LDA gives CN2Ta2V (#38) a cell volume of 129.1 Å³ and a number of formula units Z of 2.
SevenNet-l3i5 (machine-learned potential) predicts that rhombohedral bismuth has a volume of the unit cell (hexagonal axes, 6 atoms) of 221.4 Å³.
r²SCAN gives Ba4Sr2Te3S3 (Cm) a unit cell volume (Z = 2) of 874.7 Å³.
r²SCAN gives chalcopyrite copper aluminum disulfide a unit cell volume of 293.1 Å³, a number of formula units Z of 4 and a volume per atom of 18.32 Å³.
r²SCAN predicts that Au2Rh6TeZn6 (#115) has a volume of the unit cell (15 atoms) of 227.2 Å³.
GGA-PBEsol predicts that ErF5Zn (#71) has a unit-cell volume (Z = 4) of 319.2 Å³.
HSE12 gives NbTiZn4 (#216) a cell volume of 358.3 Å³ and a number of atoms in the cell of 24.
MACE-MPA-0 (machine-learned potential) predicts that Pb2Si3Sn3 (#156) has a conventional cell volume of 245.7 Å³ and a number of formula units Z of 1.
GGA-PBEsol predicts that S5Te3VZr (#1) has a unit cell volume of 219.7 Å³ and a number of formula units Z of 1.
GGA-PBE predicts that C15 Al2Ca has a cell volume V of 514.7 Å³ and a number of atoms in the cell of 24.
GGA-PBE gives NiAs-type PbPt a conventional cell volume of 93.92 Å³ and a number of formula units Z of 2.
GGA-PBEsol gives BClCu4N2 (#123) a unit cell volume of 94.60 Å³ and a number of atoms in the cell of 8.
r²SCAN gives As8Ba11Fe6O38 (#5) a conventional cell volume of 2082 Å³ and a number of formula units Z of 2.
r²SCAN gives N5Ta2VZr2 (#187) a volume of the unit cell of 109.2 Å³ and a number of formula units Z of 1.
GGA-PBEsol predicts that NbSi2Ta (#166) has a cell volume (hexagonal axes) of 199.0 Å³ and a number of atoms in the cell of 12.
r²SCANh gives LaLu7Ta8O32 (C2) a unit cell volume (Z = 2) of 1161 Å³.
optB86b-vdW predicts that CuNbS2 (R3m) has a cell volume V (hexagonal axes, Z = 3) of 195.8 Å³ and a volume per atom of 16.32 Å³.
r²SCAN+U+rVV10 gives Cl7Cu2K2Rb (#139) a unit-cell volume of 581.0 Å³ and a number of formula units Z of 2.
GGA-PBE gives TlF (I213) a cell volume of 324.2 Å³ and a number of formula units Z of 8.
r²SCAN+U gives BrCrHoO4 (#12) a unit cell volume (Z = 4) of 455.3 Å³.
GGA-PBEsol predicts that GaGe3Ir3Rh (#6) has a volume of the conventional unit cell of 123.1 Å³, a number of formula units Z of 1 and a volume per atom of 15.39 Å³.
r²SCAN gives CuNiSb2 (#51) a cell volume V (8 atoms) of 146.0 Å³.
HSE06+D3 predicts that Y2CI2 (P-3m1) has a unit cell volume (Z = 1) of 135.9 Å³.
r²SCAN predicts that CaPt4Sn2 (#136) has a volume of the unit cell of 272.3 Å³ and a number of atoms in the cell of 14.